First-principles data

formula  symmetry  case  method  electronic heat capacity coefficient [mJ/(mol K²)]
AgNiCaGe  P4/nmm  -  PBEsol+DMFT  6.576
CuNiSr2Sb2  P-6m2  +1.2% (0001) biaxial strain  PBEsol+DMFT  22.302
PdNbSi  Pnma  +2.4% (010) biaxial strain  PBEsol+DMFT  4.497
BiInTi6  Pm-3  -  PBEsol+DMFT  42.000
Fe2ErSi2  I4/mmm  +1% (001) biaxial strain  PBEsol+DMFT  14.065
V2PdAuS4  P-3m1  -  PBEsol+DMFT  11.896
Cr5Ir  P4/mmm  (110) surface, 6.0 Å film  PBEsol+DMFT  26.106
NiCo2Rh  Pmm2  -  PBEsol+DMFT  58.04
Bi2FeZr3Hf3  P-62m  -  PBEsol+DMFT  25.920
Al2Ti  P2/m  -  PBEsol+DMFT  4.881
Ni2Co3Ru3  Immm  -  PBEsol+DMFT  53.880
Mg3Ti4Al  P4/mmm  on the lattice of Mg3Sc4Al  PBEsol+DMFT  74.648